First-principles data

monoclinic Sc₂Sb₂Se₃Te₃ (space group #8), at 4.5 GPa by PBE+D3(BJ) => m_h* (harmonic average over directions) 0.636 m_e
orthorhombic TlNO₂ (space group #38) by HSE06+D3 => magnetic moment 0.00 μB/atom
monoclinic Nb₂AsP₃ (space group #8) by PBEsol => Voigt–Reuss–Hill shear modulus 106.2 GPa, polycrystalline Young's modulus (Hill) 260.4 GPa, maximum zone-centre phonon frequency ω_max of the modelled cell 394.2 cm-1, ΔH_mix relative to NbAs₂ (C2/m) and NbP₂ (C2/m) 10.45 meV atom⁻¹, VRH Poisson's ratio 0.226, polycrystalline longitudinal elastic wave velocity v_l 7.038 km s⁻¹
half-Heusler LiMgBi (space group F-43m) by r²SCAN => optical dielectric constant calculated with r2SCAN 9.76
LiRuIn2 (space group Fm-3m) by r²SCAN => spectral bandwidth of optical hyperbolicity 0.00 eV, chroma C* 4, CIELAB L* 78, a* (redness/greenness) 4, CIE b* 2, lowest principal plasma energy 6.08 eV
orthorhombic niobium vanadium cobalt phosphide (Nb₂VCoP₂) (space group #26) by r²SCAN => magnetic moment 0.00 μB/atom
MgZnO2 (space group R3m), -0.75% biaxial strain in the (0001) plane by PBEsol => transverse acoustic velocity v_T in polycrystalline form 3.081 km s⁻¹, Debye temperature (elastic) 455.1 K
triclinic PbCu(OH)₄ (space group #1) by r²SCAN (remark: the magnetic order is undecided) => largest local moment 0.66 μB, magnetization 0.11 T, energy gain of the FM state over the most stable alternative spin configuration 0.0 meV per magnetic atom